Within r²SCAN+SOC, p-type transport in Bi₃O₄Cl (space group C2/c) is found to have a maximum PF/τ at 300 K of 7.5 ×10¹⁰ W/(m K² s), a maximum PF/τ at 600 K of 13 ×10¹⁰ W/(m K² s) and a maximum PF/τ at 900 K of 15 ×10¹⁰ W/(m K² s).
Within HSE06+SOC, electron carriers in orthorhombic HgO is found to have a maximum PF/τ at 300 K of 9.3 ×10¹⁰ W/(m K² s), a maximum PF/τ at 600 K of 22 ×10¹⁰ W/(m K² s) and a maximum PF/τ at 900 K of 36 ×10¹⁰ W/(m K² s).
P-type transport in NbAu₃Te₄ (space group P4̄3m) was studied in r²SCAN+SOC (remark: The undoped crystal's own electrons and holes change the coefficient by 10 μV/K or more up to 10¹⁸ per cm³ at 900 K, and the second set's often at heavier doping and lower temperature too. Those values hang on the gap, and on giving electrons and holes the same relaxation time. r2SCAN usually makes a gap too narrow. HSE06 gives these bands a gap of 1.46 eV), where its maximum PF/τ at 300 K equals 11 ×10¹⁰ W/(m K² s), its maximum PF/τ at 600 K equals 32 ×10¹⁰ W/(m K² s) and its maximum PF/τ at 900 K equals 53 ×10¹⁰ W/(m K² s).
Electrons in CaGaN (space group P4/nmm) was studied in r²SCAN+SOC (remark: The undoped crystal's own electrons and holes change the coefficient by 10 μV/K or more up to 10²¹ per cm³ at 300 K, up to 10²¹ at 600 K and up to 10²¹ at 900 K, and the second set's often at heavier doping and lower temperature too. Those values hang on the overlap, and on giving electrons and holes the same relaxation time. r2SCAN can close a real gap. HSE06 gives these bands no gap), where its maximum PF/τ at 300 K equals 1.1 ×10¹⁰ W/(m K² s), its maximum PF/τ at 600 K equals 4.5 ×10¹⁰ W/(m K² s) and its maximum PF/τ at 900 K equals 10 ×10¹⁰ W/(m K² s).